Simulation summary

At the VASP (PBEsol, Makov-Payne) level, Y2O3 with a vacant four-coordinated site next to titanium and scandium under Δμ(O) = −2 eV conditions shows a first-electron thermal trap depth below the CBM of 1.77 eV, an E_relax for the first trapped electron of 0.898 eV, a U parameter of the defect centre of 0.477 eV and a binding energy E_bind of 0.753 eV.
At the VASP (PBEsol, Makov-Payne) level, fourfold vacancy in ZrO2 at Δμ(O) = −3 eV shows a first-electron thermal trap depth below the CBM of 1.42 eV, an E_relax for the first trapped electron of 0.976 eV, an optical ionisation energy of the first captured electron of 2.40 eV, a U parameter of the defect centre of 0.334 eV and a binding energy E_bind of 0.000 eV.
According to hybrid DFT (HSE06), a fourfold-coordinated vacancy adjacent to one Sn dopant in polar HfO2 at Δμ(O) = −1 eV has a first-electron thermal trap depth below the CBM of 2.87 eV, an optical ionisation energy of the first captured electron of 4.48 eV and a U parameter of the defect centre of -0.510 eV.